DFT (r2SCAN) gives intermetallic ZrTa₄Mo in Amm2 a unit cell volume (12 atoms) of 219.5 Å³.